| Formula | Symmetry | Functional | Result |
|---|---|---|---|
| Li2TaNbO6 | P4mm | r2SCAN | mean electron effective mass 0.54 m_e |
| AlSi6 | P-3m1 | r2SCAN | density 2.29 g/cm³; energy above competing phases 103 meV/atom; cohesive energy 4.41 eV/atom; states at Fermi level 0.14 per eV per atom |